DFT results

At the r2SCAN+U level, Tl3MgNi2F9 (P-3m1) shows a Néel point of 49 K, a TMF of 110 K, a Curie–Weiss temperature of -116 K, a bandwidth of spin-wave excitations of 28 meV, a maximum spin-wave velocity of 10 km s⁻¹ and a minimum spin-wave velocity of 3.0 km s⁻¹.
According to r2SCAN with HSE06 band edges, the F_O defect in SrGa2Si2O8 (C2/c) (Wyck. 8f, x/a = 0.14, y/b = 0.46, z/c = 0.39) has a no-phonon line energy for hole trapping by the defect in charge state -1 of 4.19 eV, a relaxation energy E_rel (hole capture, initial charge -1) of 2.35 eV, a ⟨ħω⟩ (h⁺ capture, initial q = -1) of 51 meV, a classical barrier ΔEb for non-radiative hole capture in the -1 charge state of 0.36 eV, a luminescence band maximum for radiative capture of a hole by the defect with charge -1 of 1.84 eV and an emission FWHM at 300 K for hole capture in charge state -1 of 0.94 eV.
According to r2SCAN, ZnInGeAs3 (Cm) has a magnetic moment per atom of 0.00 μB/atom.
According to r2SCAN, intermetallic Sr3Au4Zn4 (Immm) has an imaginary part of the interband dielectric function at 3 eV of 5.0 and an imaginary part of the interband dielectric function at 5 eV of 4.5.
At the r2SCAN with HSE06 band edges level, the V_O defect in KZr(HPO4)(PO4) (P2/c) (Wyckoff position 4g (0.25, 0.29, 0.21)) (remark: further charges may be stable) shows a trap level Et − Ev (2+/0) of 3.09 eV and a trap depth Ec − Et (2+/0) of 3.09 eV.
At the r2SCAN level, the (112) face of silver zinc aluminum oxide AgZn2AlO4 (I-42m) shows a surface energy of 1.19 J m-2.
At the r2SCAN level, K3Er2IrS6 (C2/m) (remark: 4f moments left out) shows a magnetic moment per atom of 0.00 μB/atom.
According to HSE06, K3AsS3 (potassium thioarsenite) (P213) has a computed minimum direct band gap of 3.62 eV, a computed band gap with SOC of 3.57 eV, a mass per unit volume of 2.26 g/cc and a decomposition energy ΔEd (compound minus competing phases) of -55 meV atom⁻¹.
According to r2SCAN+rVV10, PrH2I (R-3m) (remark: 4f levels left out) has a computed VBM–CBM gap of 2.02 eV.
According to r2SCAN+rVV10, Sr8As5Br (I-4) has an electron effective mass of 0.34 m₀.
According to r2SCAN, intermetallic Y3Sc (P63/mmc) has a local magnetic moment on Y of 0.37 μB and a local magnetic moment on Sc of 0.56 μB.
According to r2SCAN+rVV10, KCeGeSe4 (P21) has a magnetic moment per atom of 0.14 μB/atom.